## Cs8Au5H in I-4
r²SCAN results
electrons per atom (filled shells, Cs 5p): 6.0
band centre from the Fermi level (filled shells, Cs 5p): -10.85 eV
electrons per atom (filled shells, Au 5d): 9.9
band centre from the Fermi level (filled shells, Au 5d): -4.32 eV
electrons per atom (filled shells, H 1s): 1.6
band centre from the Fermi level (filled shells, H 1s): -2.76 eV

## Tl2UF6 in Immm
r²SCAN+U results
electrons per atom (filled shells, U 5f): 2.6
band centre from the valence band top (filled shells, U 5f): -1.18 eV
electrons per atom (filled shells, F 2p): 5.5
band centre from the valence band top (filled shells, F 2p): -4.72 eV

## VRh8Ga2 in C2/m
r²SCAN results
electrons per atom (filled shells, Ga 4p): 2.2
band centre from the Fermi level (filled shells, Ga 4p): -4.03 eV

## Hf3Ni2RhGa3 in P-62m
r²SCAN results
electrons per atom (filled shells, Ga 4s): 1.1
band centre from the Fermi level (filled shells, Ga 4s): -7.18 eV
electrons per atom (filled shells, Ga 4p): 2.4
band centre from the Fermi level (filled shells, Ga 4p): -3.07 eV

## Ra3TiO5 in I4/mcm
r²SCAN results
electrons per atom (filled shells, Ti 3d): 2.2
band centre from the valence band top (filled shells, Ti 3d): -3.37 eV
electrons per atom (filled shells, O 2p): 5.2
band centre from the valence band top (filled shells, O 2p): -2.42 eV

## SmZn2 in Imma
r²SCAN results
electrons per atom (filled shells, Sm 5d): 2.8
band centre from the Fermi level (filled shells, Sm 5d): -1.78 eV
electrons per atom (filled shells, Zn 3d): 9.9
band centre from the Fermi level (filled shells, Zn 3d): -7.20 eV

## Ba7HfN6 in Pbcn
r²SCAN results
electrons per atom (filled shells, Ba 5p): 5.9
band centre from the valence band top (filled shells, Ba 5p): -12.54 eV
electrons per atom (filled shells, Hf 5d): 2.6
band centre from the valence band top (filled shells, Hf 5d): -1.94 eV
electrons per atom (filled shells, N 2p): 4.6
band centre from the valence band top (filled shells, N 2p): -0.94 eV

## Au4SnGe2 in C2/m
r²SCAN results
electrons per atom (filled shells, Ge 4s): 1.7
band centre from the Fermi level (filled shells, Ge 4s): -8.29 eV
electrons per atom (filled shells, Ge 4p): 2.7
band centre from the Fermi level (filled shells, Ge 4p): -3.64 eV

## Hf9TiIn2 in P4/mmm
r²SCAN results
electrons per atom (filled shells, Hf 5d): 3.1
band centre from the Fermi level (filled shells, Hf 5d): -1.56 eV
electrons per atom (filled shells, Ti 3d): 2.7
band centre from the Fermi level (filled shells, Ti 3d): -1.21 eV
electrons per atom (filled shells, In 5s): 1.1
band centre from the Fermi level (filled shells, In 5s): -6.53 eV

## LaMnGa4 in Pmma
r²SCAN results
electrons per atom (filled shells, La 5d): 2.3
band centre from the Fermi level (filled shells, La 5d): -2.49 eV
electrons per atom (filled shells, La 4f): 0.2
band centre from the Fermi level (filled shells, La 4f): -1.42 eV
electrons per atom (filled shells, Mn 3d): 5.8
band centre from the Fermi level (filled shells, Mn 3d): -2.49 eV

## Cs2PtTeSe in Imm2
r²SCAN+rVV10 results
electrons per atom (filled shells, Cs 5p): 6.0
band centre from the valence band top (filled shells, Cs 5p): -9.22 eV
electrons per atom (filled shells, Pt 5d): 9.0
band centre from the valence band top (filled shells, Pt 5d): -2.57 eV
electrons per atom (filled shells, Te 5s): 1.8
band centre from the valence band top (filled shells, Te 5s): -11.15 eV

## Ca2NiAsO6 in P2_1/m
r²SCAN+U results
electrons per atom (filled shells, Ni 3d): 8.1
band centre from the valence band top (filled shells, Ni 3d): -3.25 eV
electrons per atom (filled shells, As 4s): 0.6
band centre from the valence band top (filled shells, As 4s): -9.35 eV
electrons per atom (filled shells, As 4p): 1.1
band centre from the valence band top (filled shells, As 4p): -5.52 eV